Computed values

## LaMg2Au4In (space group R-3m)
DFT-r2SCAN results
formation energy: -0.61 eV per atom

## Ge4Mo3N9 (space group P-6m2, #187)
DFT-r2SCAN results
formation energy: -0.35 eV per atom

## PdO2 (space group P42/mnm, #136)
DFT-r2SCAN results
formation energy: -0.40 eV per atom

## MoNi2Si2 (space group P4/mbm, #127)
MACE-MPA-0 (machine-learned potential) results
formation energy: -0.39 eV per atom

## Ba3ZnTaNbO9 (space group P3m1, #156)
DFT-HSE06 results
formation energy: -2.93 eV per atom

## La3AuZn2 (space group P4/mmm)
DFT (LDA) results
formation energy: -0.43 eV per atom

## WAlP (space group I4mm, #107)
DFT-r2SCAN results
formation energy: -0.32 eV per atom

## La2Ir3ZnAl4 (space group P-4m2)
DFT-r2SCAN results
formation energy: -0.80 eV per atom

## SrIrGa4 (space group Cmcm, #63)
DFT-r2SCAN results
formation energy: -0.49 eV per atom

## chalcopyrite CuAlS2 (space group I-42d)
r2SCANh results
formation energy: -1.02 eV per atom

## RaAgSF (space group P4/nmm)
PET-MAD-S 1.6 (machine-learned potential) results
formation energy: -2.21 eV per atom

## HfTi3Ge7TcF32 (space group Cm, #8)
r2SCAN+rVV10 results
formation energy: -2.85 eV per atom

## MgSe (space group Cmcm, #63)
DFT-r2SCAN results
formation energy: -1.42 eV per atom
observed: MgSe (phase not stated): formation enthalpy = -272.9 kJ/mol

## Sr(BF4)3 (space group P63/m)
DFT-r2SCAN results
formation energy: -3.09 eV per atom

## Ag2Ni5 (space group I4/mmm, #139)
DFT-HSE06 results
remark: doubtful: the cell isn't fully relaxed
formation energy: 0.09 eV per atom

## LiTlPbF6 (space group P312, #149)
DFT-r2SCAN results
formation energy: -2.43 eV per atom